{"formula": "Sr2LaMoO6", "sg": "P21/c", "xc": "r2SCAN+U", "vibrational Helmholtz free energy at 50 K [meV/atom]": 52, "vibrational Helmholtz free energy at 100 K [meV/atom]": 49, "vibrational Helmholtz free energy at 200 K [meV/atom]": 36, "vibrational Helmholtz free energy at 298 K [meV/atom]": 15, "vibrational Helmholtz free energy at 600 K [meV/atom]": -91, "vibrational Helmholtz free energy at 1000 K [meV/atom]": -287}
{"formula": "Ti3O5", "sg": "C2/m", "xc": "r2SCAN+U", "bulk elastic modulus [GPa]": 138}